## Sr2MgZn2 in P4/mbm
r2SCAN results
average atomic basin volume of strontium from Bader analysis: 22.5 Å^3
average atomic basin volume of magnesium from Bader analysis: 29.7 Å^3
average atomic basin volume of zinc from Bader analysis: 36.9 Å^3

## rhombohedral BaSr$_{3}$Zn$_{3}$ in R-3m
r2SCAN results
average atomic basin volume of barium from Bader analysis: 42.4 Å^3
average atomic basin volume of strontium from Bader analysis: 40.8 Å^3
average atomic basin volume of zinc from Bader analysis: 39.4 Å^3

## rhombohedral Al$_{2}$Ti$_{5}$N$_{3}$ in R-3m
r2SCAN results
average atomic basin volume of aluminum from Bader analysis: 20.7 Å^3
average atomic basin volume of titanium from Bader analysis: 9.7 Å^3
average atomic basin volume of nitrogen from Bader analysis: 11.2 Å^3

## tetragonal GdRu$_{2}$SiP in I4mm
r2SCAN results
average atomic basin volume of gadolinium from Bader analysis: 16.3 Å^3
average atomic basin volume of ruthenium from Bader analysis: 17.6 Å^3
average atomic basin volume of silicon from Bader analysis: 13.0 Å^3
average atomic basin volume of phosphorus from Bader analysis: 16.4 Å^3

## monoclinic SrAgSbSe$_{3}$ in P2$_{1}$/m
r²SCAN+rVV10 results
average atomic basin volume of silver from Bader analysis: 19.4 Å^3
average atomic basin volume of strontium from Bader analysis: 19.6 Å^3
average atomic basin volume of antimony from Bader analysis: 21.5 Å^3
average atomic basin volume of selenium from Bader analysis: 32.1 Å^3

## marcasite cobalt disulfide
r2SCAN results
average atomic basin volume of cobalt from Bader analysis: 9.7 Å^3
average atomic basin volume of sulfur from Bader analysis: 16.7 Å^3

## monoclinic Sr$_{2}$CrO$_{4}$ in P2$_{1}$/c
r²SCAN+U results
average atomic basin volume of strontium from Bader analysis: 16.8 Å^3
average atomic basin volume of chromium from Bader analysis: 8.3 Å^3
average atomic basin volume of oxygen from Bader analysis: 15.7 Å^3

## orthorhombic silicon dichloride in Pnma
r²SCAN+rVV10 results
average atomic basin volume of silicon from Bader analysis: 12.4 Å^3
average atomic basin volume of chlorine from Bader analysis: 34.0 Å^3

## orthorhombic sodium monouranate in Pccn
r2SCAN results
average atomic basin volume of sodium from Bader analysis: 9.2 Å^3
average atomic basin volume of uranium from Bader analysis: 14.4 Å^3
average atomic basin volume of oxygen from Bader analysis: 17.4 Å^3

## orthorhombic FePd$_{6}$Al in Cmmm
r2SCAN results
average atomic basin volume of iron from Bader analysis: 10.7 Å^3
average atomic basin volume of palladium from Bader analysis: 16.5 Å^3
average atomic basin volume of aluminum from Bader analysis: 6.4 Å^3

## rhombohedral Ca$_{2}$CeN$_{2}$ in R-3m
r²SCAN+rVV10 results
average atomic basin volume of calcium from Bader analysis: 22.0 Å^3
average atomic basin volume of cerium from Bader analysis: 17.6 Å^3
average atomic basin volume of nitrogen from Bader analysis: 17.8 Å^3

## monoclinic FeNiSb$_{6}$ in C2/m
r2SCAN results
average atomic basin volume of iron from Bader analysis: 13.3 Å^3
average atomic basin volume of nickel from Bader analysis: 14.3 Å^3
average atomic basin volume of antimony from Bader analysis: 26.6 Å^3

## rhombohedral IrPt in R-3m
r2SCAN results
average atomic basin volume of iridium from Bader analysis: 14.3 Å^3
average atomic basin volume of platinum from Bader analysis: 15.2 Å^3

## tetragonal Sc$_{2}$MgAu$_{2}$Zn$_{2}$Al in P-4m2
r2SCAN results
average atomic basin volume of scandium from Bader analysis: 11.0 Å^3
average atomic basin volume of magnesium from Bader analysis: 5.9 Å^3
average atomic basin volume of gold from Bader analysis: 29.6 Å^3
average atomic basin volume of zinc from Bader analysis: 19.9 Å^3
average atomic basin volume of aluminum from Bader analysis: 11.3 Å^3

## Ca2NbIr4Ge3 in P-4m2
r2SCAN results
average atomic basin volume of calcium from Bader analysis: 13.0 Å^3
average atomic basin volume of niobium from Bader analysis: 14.8 Å^3
average atomic basin volume of iridium from Bader analysis: 23.8 Å^3
average atomic basin volume of germanium from Bader analysis: 15.8 Å^3

## Y8Ge3SbTe4 in R-3m
r²SCAN+rVV10 results
average atomic basin volume of yttrium from Bader analysis: 16.7 Å^3
average atomic basin volume of germanium from Bader analysis: 36.2 Å^3
average atomic basin volume of antimony from Bader analysis: 40.2 Å^3
average atomic basin volume of tellurium from Bader analysis: 41.2 Å^3